Simulation summary

DFT-r2SCAN run on CaMg2Pt (Pnma) finished: unit-cell volume = 356.2 Å³, number of formula units Z = 4
DFT-r2SCAN run on Ru2B3 (P63/mmc, No. 194) finished: cell volume V = 93.52 Å³, number of formula units Z = 2, volume per atom = 9.352 Å³